Computed values

* hexagonal lanthanum bromide, electrons: r²SCAN + SOC (remark: The electrons are so heavy that they may hop rather than move in bands, which the calculation assumes) Seebeck coefficient at 300 K (doping 1e+18 per cm³) -860 μV/K, Seebeck coefficient at 300 K (doping 1e+19 per cm³) -661 μV/K, Seebeck coefficient at 300 K (doping 1e+20 per cm³) -463 μV/K, Seebeck coefficient at 300 K (doping 1e+21 per cm³) -264 μV/K
* Mg2BiN in R-3m: DFT (r2SCAN) states at Fermi level with spin-orbit coupling 0.11 per eV per atom
* Br6 Eu1 Fr2 Li1 in No. 225: r²SCAN+rVV10 energy above hull 0.0 meV/atom, density 5.26 g/cm³, formation energy with spin-orbit coupling -1.943 eV/atom
* Mo4CH2 (101) in No. 55: DFT-PBEsol surface energy 2.88 J/m²
* silver sulfide in No. 63: DFT (r2SCAN) electron mass (along a) 0.18 m_e, electron mass (along c) 0.50 m_e, electron mass (along b) 0.53 m_e [lab value: Ag2S (P21/c): electron mass = 0.2 m_e (300 K); Ag2S (β): electron mass = 0.23 m_e]
* Cs1 Ge1 Rb1 Se3 in No. 12: hybrid DFT (HSE06) calculated least direct gap 2.63 eV, calculated band gap with spin-orbit coupling 2.53 eV
* a-Si0.8Ta0.2O2.1 gate dielectric on GaN: r²SCAN with hybrid band edges (remark: a learned potential made the glass; this method failed a lab check: barrier for electrons) electron barrier 2.882 eV
* Br4 Nb1 O1 Tl1 in No. 5: r²SCAN+rVV10 and r²SCAN electron Frohlich coupling 3.57, electron polaron binding 80 meV, hole Frohlich coupling 2.62, hole polaron binding 57 meV, hole polaron mass 1.3 m_e, mean longitudinal polar phonon 20 meV
* Zr3RuRh2Ga3 in P-62m: DFT (r2SCAN) states at the Fermi level 0.54 per eV per atom
* YRu2CP in Cmcm: DFT (r2SCAN) bulk modulus 204 GPa
* Ag6 F12 In1 in No. 148: DFT (r2SCAN) field gradient Vzz (Ag) 6.61 ×10²¹ V/m², field gradient's asymmetry (Ag) 0.39, field gradient Vzz (In) 3.36 ×10²¹ V/m², field gradient's asymmetry (In) 0.00, quadrupole coupling size (In) 62.7 MHz, highest NQR line (In) 10.4 MHz
* Ge2 Sb1 Se3 in No. 11, 300 K: r²SCAN+rVV10 frequency below which heat is carried (50%) 37 cm-1, frequency below which heat is carried (90%) 91 cm-1
* Pt2 Rh1 Si1 in No. 69: DFT (r2SCAN) plasma frequency 3.32 eV, rms Fermi velocity 2.82 ×10⁵ m/s, resistivity times mean free path 13.6 ×10⁻¹⁶ Ω m², lowest plasma frequency 2.99 eV, highest plasma frequency 3.51 eV, resistivity times mean free path along best axis 12.0 ×10⁻¹⁶ Ω m²
* Ge1 O1 Zr3 in No. 63: DFT (r2SCAN) mean ε2 of the transitions between bands from 800 to 2500 nm 35.5, mean absorption of a small sphere in water from 700 to 1350 nm 5.6 μm² per μm³, mean absorption of a small sphere in water from 400 to 700 nm 15.9 μm² per μm³
* Fe2 Si2 U1 in No. 139, +2.25% biaxial strain parallel to (001): TM (remark: doubtful) energy relative to the unstrained cell 10.33 meV/atom, mean in-plane stress, positive in tension 6.627 GPa
* O8 Tl1 V1 W2 in No. 164: hybrid DFT (HSE06) calculated least direct gap 2.97 eV, calculated band gap with spin-orbit coupling 2.97 eV
* Mg1 O4 Y2 in No. 64: SevenNet-0+D3(BJ) (machine-learned potential) volume 12.4 Å³ per atom
* VB on CdS(0001): DFT (r2SCAN) interface energy 1.59 J/m²
* SrMn(SO4)2 in R-3: r²SCAN+U electron density of states mass 0.45 m_e, effective density of conduction states at 300 K 7.7e+18 per cm³, distance to the next conduction band of its spin 2.15 eV, distance to the conduction bottom of the other spin 0.16 eV, hole mass 4.3 m_e, hole density of states mass 6.1 m_e
* Ge1 O4 Ti1 in No. 119, -3.6% biaxial strain parallel to (110): optB88-vdW (remark: doubtful: the cell isn't fully relaxed) volume 10.9 Å³ per atom
* Mn2Co in I4/mmm: DFT (r2SCAN) permittivity at 633 nm (ε1) 8.5, permittivity at 633 nm (ε2) 21
* S1 Se2 in No. 4, holes: r²SCAN + SOC highest power factor over relaxation time (300 K) 8.1 ×10¹⁰ W/(m K² s), highest power factor over relaxation time (600 K) 27 ×10¹⁰ W/(m K² s), highest power factor over relaxation time (900 K) 46 ×10¹⁰ W/(m K² s)
* Ni1 Si1 Sr1 in No. 198: DFT (r2SCAN) colour CIELAB (L*) 80, colour CIELAB (a*) -2, colour CIELAB (b*) 0.00, colour CIELAB (C*) 2
* Ag1 Cu1 Sr1 in No. 187: DFT (r2SCAN) interband ε2 (3 eV) 6.2, interband ε2 (5 eV) 2.0